| Formula | Space group | Case | Method | Os isomer shift relative to a ¹⁸⁹Ir source [mm/s] |
|---|---|---|---|---|
| Br2 Cl8 Os1 | C2/m | 189Os Mössbauer spectroscopy | r²SCAN+rVV10 | 0.12 |
| Al1 Os2 V2 | I4/mmm | 189Os Mössbauer spectroscopy | r2SCAN meta-GGA | -0.54 |